DFT results

Within r2SCAN, BaNi2Ir [R3m, rhombohedral] is found to have an energy above hull of 43 meV/atom, a cohesive energy of 4.73 eV/atom, a states at Fermi level of 0.82 per eV per atom, an unenhanced Sommerfeld coefficient of 7.68 mJ/(mol K²), a density of 8.81 g/cm³ and a formation energy with spin-orbit coupling of -0.120 eV/atom.
Ni3Al4(s) was studied in r2SCAN, where its volume change on forming from the elements equals -4.88 %, its heat of formation equals -441.7 kJ/mol and its energy above competing phases equals -1.75 kJ/mol.
Within r2SCAN+U, Cs3Pu4Br12 [Im-3, cubic] is found to have an energy above hull of 2 meV/atom, a states at Fermi level of 0.67 per eV per atom, an unenhanced Sommerfeld coefficient of 29.8 mJ/(mol K²), a density of 4.75 g/cm³ and a states at Fermi level with spin-orbit coupling of 0.85 per eV per atom.
Ca3Zn2Ga2 [Pbcm] was studied in r2SCAN, where its energy above hull equals 37 meV/atom, its cohesive energy equals 2.53 eV/atom, its states at Fermi level equals 0.36 per eV per atom, its unenhanced Sommerfeld coefficient equals 5.95 mJ/(mol K²) and its density equals 3.96 g/cm³.
La4Mg3Ni2 [P2/m] was studied in r2SCAN+DMFT at 600 K with a fixed double counting, where its magnetic ions' share of the states at the poorer edge of the gap by DMFT, taken as 0 if there is no gap or a wide band sets it equals 0.00 % and its electronic heat capacity coefficient by DMFT equals 18.09 mJ/(mol K²).
Within PBEsol+DMFT, L12 TiAl3 [Pm-3m] is found to have an electronic heat capacity coefficient γ of 6.084 mJ/(mol K²).
Within r2SCAN, Sc3RhPdGa3Ge [P-6, hexagonal] is found to have an energy above hull of 14 meV/atom, a cohesive energy of 4.66 eV/atom, a states at Fermi level of 0.44 per eV per atom, an unenhanced Sommerfeld coefficient of 9.36 mJ/(mol K²) and a density of 6.67 g/cm³.
Within r2SCAN+rVV10, BaMg2Bi2 [P-3m1, trigonal] is found to have a vibrational entropy (50 K) of 39.0 J/(mol K), a vibrational entropy (100 K) of 92.0 J/(mol K), a vibrational entropy (200 K) of 165.5 J/(mol K), a vibrational entropy (298 K) of 212.5 J/(mol K), a vibrational entropy (600 K) of 297.5 J/(mol K) and a vibrational entropy (1000 K) of 361.0 J/(mol K).